| Formula | Space group | Case | Theory | Remark | Result |
|---|---|---|---|---|---|
| orthorhombic CaB2C6 | Fmm2 | - | DFT-r2SCAN | - | elastic stiffness C44 12.2 GPa; elastic stiffness C55 265 GPa; elastic stiffness C66 17.3 GPa |
| orthorhombic Mg2PN3 | Cmc2_1 | - | DFT-r2SCAN | - | averaged LO-phonon energy E_LO 92 meV |
| orthorhombic Y3Zn3Ge2 | Cmcm | - | DFT-r2SCAN | - | volume 21.4 Å^3/atom |
| rhombohedral Y3MnFe8 | R3m | - | r²SCAN with spin–orbit coupling | - | spin contribution to the magnetization 1.28 T |
| triclinic BaPd(IO3)4 | P1 | hole carriers | r²SCAN with spin–orbit coupling | The holes are so heavy that they may hop rather than move in bands, which the calculation assumes | Seebeck coefficient S at T = 600 K and doping concentration 1e+18 cm⁻³ 800 μV/K; Seebeck coefficient S at T = 600 K and doping concentration 1e+19 cm⁻³ 601 μV/K; Seebeck coefficient S at T = 600 K and doping concentration 1e+20 cm⁻³ 403 μV/K; Seebeck coefficient S at T = 600 K and doping concentration 1e+21 cm⁻³ 201 μV/K |
| monoclinic Cs2VTe2Se | C2/m | - | r²SCAN+rVV10 | - | average Bader volume per Cs atom 40.7 Å³; average Bader volume per V atom 12.3 Å³; average Bader volume per Te atom 57.6 Å³; average Bader volume per Se atom 38.9 Å³ |
| orthorhombic Y2Ni4In3 | Cmce | - | DFT-r2SCAN | - | volume 18.0 Å^3/atom |
| amorphous Si80La15Zr5 oxynitride with 35% N | - | - | r²SCAN+rVV10 | a learned potential made the glass; this method failed its lab check; its conductivities tend to be low | 100 K thermal conductivity by the Allen-Feldman (AF) method 0.366 W m⁻¹ K⁻¹; 150 K thermal conductivity by the Allen-Feldman (AF) method 0.537 W m⁻¹ K⁻¹; 200 K thermal conductivity by the Allen-Feldman (AF) method 0.663 W m⁻¹ K⁻¹; 250 K thermal conductivity by the Allen-Feldman (AF) method 0.758 W m⁻¹ K⁻¹; 400 K thermal conductivity by the Allen-Feldman (AF) method 0.929 W m⁻¹ K⁻¹; 500 K thermal conductivity by the Allen-Feldman (AF) method 0.990 W m⁻¹ K⁻¹ |